AlRhRuTi (space group F-43m, #216) was studied in HSE06+SOC, where its undoped Seebeck coefficient (300 K) equals 50 μV/K, its undoped Seebeck coefficient (600 K) equals 36 μV/K and its undoped Seebeck coefficient (900 K) equals 47 μV/K.